WRe (Pm-3m) was studied in PW91, where its energy of formation equals 0.09 eV/atom.

Within r²SCAN+rVV10, CdSn2Br6 (R-3m) is found to have an energy of formation of -0.86 eV/atom.

Within PBEsol, SrCa2NSb (P4/mmm) (remark: doubtful: the cell and its end members may not have kept one structure) is found to have an energy of mixing from Ca3NSb and Sr3NSb in the Pm-3m structure of 18.25 meV/atom.

Within PBE+D3(BJ), an atomically thin sheet of Ga2TeSe (Cm) (layer count 1) is found to have a cleavage energy of 0.31 J/m2.

Within r2SCAN, Na3PaF8 (I4/mmm) is found to have a density of 4.72 g/cm³, an energy above competing phases of -46 meV/atom and a cohesive energy of 5.00 eV/atom.

C15 HfNi2 (Fd-3m) was studied in PET-OMAD-S (machine-learned potential) (remark: without LO-TO splitting), where its top optical phonon equals 349 cm-1.

MnCoPtAl (P4/nmm) was studied in r2SCAN, where its largest atomic moment equals 3.51 μB, its magnetisation equals 1.12 T, its size of the spin polarisation at Fermi level equals 80 % and its lead of parallel spins over the best other order equals 62 meV per magnetic atom.

Within HSE06@PBE, GaAlBP3 (P3m1) is found to have a calculated band gap of 1.61 eV.

NaLi2NbO4 (P2_1/m) was studied in r2SCAN, where its volume equals 12.8 Å³/atom.

An atomically thin sheet of Sc2Ge2S5 (P-3m1) (layer count 2) was studied in rev-vdW-DF2, where its cleavage energy equals 0.29 J/m2.

BeCN2 (Pna2_1) was studied in r2SCAN, where its density equals 3.32 g/cm³, its energy above competing phases equals 127 meV/atom and its cohesive energy equals 5.72 eV/atom.

Within PBE, BAl2AsSb2 (P3m1) is found to have a lowest optical phonon at the zone centre (negative if imaginary) of 48.85 cm⁻¹.

KNaNb2O6 (R3) (start: r²SCAN) was studied in G0W0@r²SCAN, where its least direct gap by G0W0 from r2SCAN equals 4.07 eV and its excess of the least direct gap over the band gap by G0W0 from r2SCAN equals 0.00 eV.

antifluorite Li2Te was studied in PET-OMAD-S (machine-learned potential), where its bulk modulus equals 28 GPa.

Cr2O5 (C2/m) was studied in r²SCAN+U, where its density equals 3.31 g/cm³ and its energy above competing phases equals 66 meV/atom.

Within HSE06, KCuP3 (Fmmm) is found to have a calculated least direct gap of 0.61 eV.

Within MS2, CsCl-type BeNi is found to have a volume of 8.5 Å³/atom.

B3As2Sb (P3m1) was studied in PBE, where its calculated band gap equals 0.75 eV.

ScPd3H4 (Pm-3m) was studied in r2SCAN, where its calculated band gap equals 0.00 eV.

Li2Lu4YCu3 (P4/mmm) was studied in r2SCAN, where its energy of formation equals -0.09 eV/atom.

Within r²SCAN+rVV10, MgTeCl6 (R3) is found to have a volume of 26.2 Å³/atom.

Within PBEsol, ScAl2N3 (I-4m2) (-1.5% [110] uniaxial strain) is found to have a lattice constant a of 3.187 Å, a lattice constant c of 13.74 Å, a density of 3.355 g/cm³, a mean distance to the nearest neighbour of 1.940 Å, a shortest distance from Al to its first shell of neighbours of 1.915 Å and a longest distance from Al to its first shell of neighbours of 1.918 Å.

Within r²SCAN+D3, LuSb3F12 (Cm) (gap: HSE06, wavelength: 589, thickness: 500) is found to have a calculated Kane energy of the transition across the least direct gap of 1.07 eV.

Within HSE06, Cs2CaMgBi2 (Pccm) is found to have a calculated least direct gap of 1.52 eV.